Calculated properties

hexagonal Al$_{4}$Sc$_{3}$Ge$_{2}$ (space group P$\bar{6}$2m)
functional: PBEsol
conventional cell volume: 158.9 Å³
number of formula units Z: 1

tetragonal LaSiGeNbO$_{8}$ (space group I$\bar{4}$m2)
functional: SevenNet-l3i5 (machine-learned potential)
cell volume V: 301.4 Å³
number of atoms in the cell: 24

Na6ZnGe2 (space group C2/m)
functional: PET-OMAD-S (machine-learned potential)
volume of the conventional unit cell (Z = 2): 445.7 Å³
volume per atom: 24.76 Å³

tetragonal SnCa$_{3}$Te$_{4}$ (space group I4/mmm)
functional: r2SCAN+rVV10
unit-cell volume: 513.0 Å³
number of formula units Z: 2